CaLa2Cu3 (space group P4/mmm), La-site Hf (HfLa), 1 in 8 by r2SCAN => substitution energy 0.12 eV
Fe3Sb2O7Br (space group R3m) by r²SCAN+U+rVV10 => magnetisation with spins free to turn 0.00 T, net moment per magnetic atom with spins free to turn 0.00 μB
Ag2Pb2Se3 (space group C2/m) by r2SCAN => hole mass (harmonic mean over directions) 0.442 m_e
Li2ThP2 (space group P-3m1) by r2SCAN => energy above hull 0.0 meV/atom, cohesive energy 4.40 eV/atom, density 4.92 g/cm³, formation energy with spin-orbit coupling -1.231 eV/atom
TiVMoPt (1 1 0) (space group F-43m), 8.7 Å film by MS0 => work function 4.69 eV
foordite (tin niobate) by r2SCAN => mean linear thermal expansion at 300 K 5.7 ppm/K, mean linear thermal expansion from 300 to 1000 K 6.7 ppm/K, fully quasi harmonic thermal expansion at 300 K 6.0 ppm/K, mean Gruneisen parameter at 300 K 0.73, thermal pressure at 300 K 1.8 MPa/K, zero point swelling 0.50 % of volume
L-Mg2NF (1 1 0), 5.9 Å film by HSE06 => mean distance to the nearest neighbour 1.916 Å, distance between the film's outermost nuclei 4.391 Å, shortest distance between two atoms 1.873 Å
Ca2MgIn (space group Fm-3m) by r2SCAN => bulk modulus 33 GPa
Co3O5F (space group Pmn21) by r²SCAN+U => shear modulus 109 GPa, Young's modulus 274 GPa, Poisson ratio 0.26, density 5.81 g/cm³, hydrostatic bulk modulus 186 GPa, universal anisotropy index 1.3
Zr6ZnSn2 (space group P-62m) by r2SCAN => elastic constant (C11) 194 GPa, elastic constant (C12) 72.9 GPa, elastic constant (C13) 81.8 GPa, elastic constant (C33) 142 GPa, elastic constant (C44) 73.1 GPa
Sc5AsTe5 (space group Cm) by r2SCAN => bulk modulus 56 GPa
Al2Se2S (space group Imm2), at 300 K by r²SCAN+rVV10 => frequency below which heat is carried in 100 nm grains (50%) 73 cm-1, frequency below which heat is carried in 100 nm grains (90%) 138 cm-1
SrCa3Au4 (space group P4/mmm), neutral Ca vacancy (VCa) (site 1 of 3), 32-atom cell by PBEsol => density of states within about 0.4 eV of the Fermi level 0.596 states/eV per atom
PdC10N2H8I2Cl2 (space group P-1) by r²SCAN+rVV10 => electron density of states mass 6.6 m_e, effective density of conduction states at 300 K 4.2e+20 per cm³, distance to the next conduction band 0.36 eV, hole mass 4.2 m_e, hole density of states mass 4.8 m_e, effective density of valence states at 300 K 2.6e+20 per cm³
SrPt2Al (space group R-3m) by r2SCAN => reflectance (450 nm) 47 %, reflectance (550 nm) 59 %, reflectance (633 nm) 63 %, reflectance (650 nm) 64 %
P4/mmm MnIr(110) on I41md TaP(001) by r²SCAN+rVV10 => shortest distance across 2.42 Å